First-principles data

formula; symmetry; method; refractive index at long wavelengths; electronic permittivity; refractive index at 589 nm; birefringence at long wavelengths; birefringence at 589 nm; Abbe number
C4H14N2O11S2U; C2/c; r2SCAN+rVV10 shifted to the HSE06 gap; 1.65; 2.73; 1.67; 0.061; 0.058; 42